Simulation summary

Formula & Symmetry & Method & Result \\
\hline
AlIrMgTi & F-43m & PBEsol & lowest optical phonon at the zone centre (negative if imaginary) 174.4 cm⁻¹; mean linear thermal expansion coefficient at 300 K 9.387 10⁻⁶/K; mean Grüneisen parameter at 300 K 1.824; heat capacity at constant pressure at 300 K 89.52 J/(mol K); entropy at 298.15 K 103.44 J/(mol K) \\
Ti3N4 & C2/m & r2SCAN & lowest optical phonon at the zone centre (negative if imaginary) 118.0 cm⁻¹; mean linear thermal expansion coefficient at 300 K 9.749 10⁻⁶/K; mean Grüneisen parameter at 300 K 2.365; heat capacity at constant pressure at 300 K 127.05 J/(mol K); entropy at 298.15 K 106.82 J/(mol K) \\
O6Sn2Zr & P-31m & PET-OMAD-S (machine-learned potential) & lowest optical phonon at the zone centre (negative if imaginary) 97.59 cm⁻¹; mean linear thermal expansion coefficient at 300 K 4.841 10⁻⁶/K; mean Grüneisen parameter at 300 K 1.010; heat capacity at constant pressure at 300 K 173.97 J/(mol K); entropy at 298.15 K 166.14 J/(mol K) \\
CdSb2Si & I-42d & PBEsol & lowest optical phonon at the zone centre (negative if imaginary) 35.62 cm⁻¹; mean linear thermal expansion coefficient at 300 K 4.694 10⁻⁶/K; mean Grüneisen parameter at 300 K 0.556; heat capacity at constant pressure at 300 K 93.64 J/(mol K); entropy at 298.15 K 157.24 J/(mol K) \\
AgAuMg2 & Fm-3m & PBEsol & lowest optical phonon at the zone centre (negative if imaginary) 78.85 cm⁻¹; mean linear thermal expansion coefficient at 300 K 19.44 10⁻⁶/K; mean Grüneisen parameter at 300 K 2.166; heat capacity at constant pressure at 300 K 98.68 J/(mol K); entropy at 298.15 K 155.48 J/(mol K) \\
Al4Ba & I4/mmm & PBEsol & lowest optical phonon at the zone centre (negative if imaginary) 79.19 cm⁻¹; heat capacity at constant pressure at 300 K 117.60 J/(mol K); entropy at 298.15 K 155.10 J/(mol K) \\
SeSr4Te3 & Cmmm & PBEsol & lowest optical phonon at the zone centre (negative if imaginary) 50.19 cm⁻¹; mean electronic relative permittivity 6.079; mean linear thermal expansion coefficient at 300 K 15.40 10⁻⁶/K; mean Grüneisen parameter at 300 K 1.484; heat capacity at constant pressure at 300 K 199.44 J/(mol K); entropy at 298.15 K 357.04 J/(mol K) \\
AlGaN2 & P3m1 & PET-OMAD-S (machine-learned potential) & lowest optical phonon at the zone centre (negative if imaginary) 173.3 cm⁻¹; mean linear thermal expansion coefficient at 300 K 3.216 10⁻⁶/K; thermal expansion coefficient across the c axis at 300 K 2.534 10⁻⁶/K; thermal expansion coefficient along the c axis at 300 K 4.581 10⁻⁶/K; mean Grüneisen parameter at 300 K 0.722; heat capacity at constant pressure at 300 K 67.00 J/(mol K) \\
BiO8SbSc2 & Cmmm & r2SCAN & lowest optical phonon at the zone centre (negative if imaginary) 111.7 cm⁻¹; mean linear thermal expansion coefficient at 300 K 3.997 10⁻⁶/K; mean Grüneisen parameter at 300 K 0.835; heat capacity at constant pressure at 300 K 226.2 J/(mol K); entropy at 298.15 K 210.0 J/(mol K) \\
LaCN2F & Cmcm & PET-OMAD-S (machine-learned potential) & lowest optical phonon at the zone centre (negative if imaginary) 83.58 cm⁻¹; mean linear thermal expansion coefficient at 300 K 18.10 10⁻⁶/K; mean Grüneisen parameter at 300 K 2.056; heat capacity at constant pressure at 300 K 97.00 J/(mol K); entropy at 298.15 K 115.80 J/(mol K) \\
SiSn3O8 & C2/m & PET-OMAD-S (machine-learned potential) & lowest optical phonon at the zone centre (negative if imaginary) 118.2 cm⁻¹; mean linear thermal expansion coefficient at 300 K 4.465 10⁻⁶/K; mean Grüneisen parameter at 300 K 0.967; heat capacity at constant pressure at 300 K 216.2 J/(mol K); entropy at 298.15 K 192.7 J/(mol K) \\
Ta2MoSi6 & C222 & PBEsol & lowest optical phonon at the zone centre (negative if imaginary) 127.1 cm⁻¹; mean linear thermal expansion coefficient at 300 K 6.943 10⁻⁶/K; mean Grüneisen parameter at 300 K 1.631; heat capacity at constant pressure at 300 K 197.73 J/(mol K); entropy at 298.15 K 202.05 J/(mol K) \\
AlW & P-6m2 & PBEsol & lowest optical phonon at the zone centre (negative if imaginary) 183.8 cm⁻¹; mean linear thermal expansion coefficient at 300 K 7.260 10⁻⁶/K; thermal expansion coefficient across the c axis at 300 K 7.779 10⁻⁶/K; thermal expansion coefficient along the c axis at 300 K 6.224 10⁻⁶/K; mean Grüneisen parameter at 300 K 1.842; heat capacity at constant pressure at 300 K 46.52 J/(mol K) \\
Ti2TaAl5 & Pmmm & PBEsol & lowest optical phonon at the zone centre (negative if imaginary) 143.2 cm⁻¹; mean linear thermal expansion coefficient at 300 K 9.324 10⁻⁶/K; mean Grüneisen parameter at 300 K 1.498; heat capacity at constant pressure at 300 K 181.28 J/(mol K); entropy at 298.15 K 194.96 J/(mol K) \\
CaSe2Y & P4/mmm & PBEsol & lowest optical phonon at the zone centre (negative if imaginary) 84.55 cm⁻¹; mean linear thermal expansion coefficient at 300 K 13.18 10⁻⁶/K; thermal expansion coefficient across the c axis at 300 K 13.14 10⁻⁶/K; thermal expansion coefficient along the c axis at 300 K 13.25 10⁻⁶/K; mean Grüneisen parameter at 300 K 1.653; heat capacity at constant pressure at 300 K 97.72 J/(mol K) \\
Se2Sr3Te & P-3m1 & r2SCAN & lowest optical phonon at the zone centre (negative if imaginary) 70.89 cm⁻¹; mean linear thermal expansion coefficient at 300 K 14.24 10⁻⁶/K; thermal expansion coefficient across the c axis at 300 K 14.55 10⁻⁶/K; thermal expansion coefficient along the c axis at 300 K 13.61 10⁻⁶/K; mean Grüneisen parameter at 300 K 1.435; heat capacity at constant pressure at 300 K 148.68 J/(mol K) \\
CuSn2 & Fm-3m & r2SCAN & lowest optical phonon at the zone centre (negative if imaginary) 111.9 cm⁻¹; mean linear thermal expansion coefficient at 300 K 18.75 10⁻⁶/K; mean Grüneisen parameter at 300 K 2.198; heat capacity at constant pressure at 300 K 76.71 J/(mol K); entropy at 298.15 K 135.45 J/(mol K) \\
GeSi11 & Pmm2 & PET-OMAD-S (machine-learned potential) & lowest optical phonon at the zone centre (negative if imaginary) 84.84 cm⁻¹; mean linear thermal expansion coefficient at 300 K 1.785 10⁻⁶/K; mean Grüneisen parameter at 300 K 0.277; heat capacity at constant pressure at 300 K 244.1 J/(mol K); entropy at 298.15 K 258.4 J/(mol K) \\
Cu6Ga2N & Fm-3m & PET-OMAD-S (machine-learned potential) & lowest optical phonon at the zone centre (negative if imaginary) 69.93 cm⁻¹; mean linear thermal expansion coefficient at 300 K 21.86 10⁻⁶/K; mean Grüneisen parameter at 300 K 2.712; heat capacity at constant pressure at 300 K 220.05 J/(mol K); entropy at 298.15 K 337.50 J/(mol K) \\
IrRuW2 & Cmmm & PET-OMAD-S (machine-learned potential) & lowest optical phonon at the zone centre (negative if imaginary) 70.68 cm⁻¹; mean linear thermal expansion coefficient at 300 K 6.421 10⁻⁶/K; mean Grüneisen parameter at 300 K 2.279; heat capacity at constant pressure at 300 K 96.88 J/(mol K); entropy at 298.15 K 142.96 J/(mol K) \\
Cd2O3Sr & P-3m1 & PBEsol & lowest optical phonon at the zone centre (negative if imaginary) 86.08 cm⁻¹; mean linear thermal expansion coefficient at 300 K 13.13 10⁻⁶/K; thermal expansion coefficient across the c axis at 300 K 11.86 10⁻⁶/K; thermal expansion coefficient along the c axis at 300 K 15.66 10⁻⁶/K; mean Grüneisen parameter at 300 K 1.857; heat capacity at constant pressure at 300 K 136.50 J/(mol K) \\
famatinite-type In3GaAs4 & I-42m & PET-OMAD-S (machine-learned potential) & lowest optical phonon at the zone centre (negative if imaginary) 50.55 cm⁻¹; mean linear thermal expansion coefficient at 300 K 5.702 10⁻⁶/K; mean Grüneisen parameter at 300 K 0.642; heat capacity at constant pressure at 300 K 190.32 J/(mol K); entropy at 298.15 K 307.84 J/(mol K) \\
AgAuMgZr & F-43m & r2SCAN & lowest optical phonon at the zone centre (negative if imaginary) 82.11 cm⁻¹; mean linear thermal expansion coefficient at 300 K 12.04 10⁻⁶/K; mean Grüneisen parameter at 300 K 1.935; heat capacity at constant pressure at 300 K 98.72 J/(mol K); entropy at 298.15 K 162.96 J/(mol K) \\
AlO6ScSr2 & Fm-3m & PBEsol & lowest optical phonon at the zone centre (negative if imaginary) 99.47 cm⁻¹; mean linear thermal expansion coefficient at 300 K 9.643 10⁻⁶/K; mean Grüneisen parameter at 300 K 1.493; heat capacity at constant pressure at 300 K 212.0 J/(mol K); entropy at 298.15 K 231.6 J/(mol K) \\